First-principles data

PET-MAD-S 1.6 (machine-learned potential) gives L12 Pt$_{3}$In in Pm$\bar{3}$m, #221 a volume of the unit cell (Z = 1) of 64.75 Å³ and a volume per atom of 16.19 Å³.
r²SCAN gives Al2 Ba1 O4 in P$\bar{6}$2c, #190 a volume of the unit cell (14 atoms) of 208.5 Å³.
r²SCAN gives CeAuIn in P-62m a volume of the unit cell of 223.0 Å³ and a number of atoms in the cell of 9.
HSE06 predicts that TiRu7 in Fm-3m has a volume of the unit cell (Z = 4) of 431.7 Å³ and a volume per atom of 13.49 Å³.
MACE-MPA-0 (machine-learned potential) predicts that O3 Pb1 Ru1 in Pm$\bar{3}$m, #221 has a volume of the unit cell (Z = 1) of 64.20 Å³ and a volume per atom of 12.84 Å³.
LDA predicts that Ge1 Te2 in I$\bar{4}$2d, #122 has a volume of the unit cell (Z = 4) of 366.6 Å³.
r²SCAN predicts that In1 Sb1 has a volume of the unit cell (Z = 4) of 282.1 Å³.
r2SCAN+rVV10 gives Bi4 C12 Cd1 Ga4 Hf16 Ta2 in P$\bar{3}$m1, #164 a volume of the unit cell of 642.7 Å³, a number of atoms in the cell of 39 and a volume per atom of 16.48 Å³.
TPSS predicts that Al2 As1 In1 Sb2 in P3m1, #156 has a volume of the unit cell (Z = 1) of 176.5 Å³.
r²SCAN predicts that In6 La5 Sc1 in Immm, #71 has a volume of the unit cell (24 atoms) of 704.4 Å³ and a volume per atom of 29.35 Å³.
GGA-PBE predicts that pyrite-type ZnS$_{2}$ has a volume of the unit cell of 216.1 Å³ and a number of atoms in the cell of 12.
r²SCAN gives Hf1 N2 Sr1 in P4/nmm, #129 a volume of the unit cell (8 atoms) of 133.3 Å³.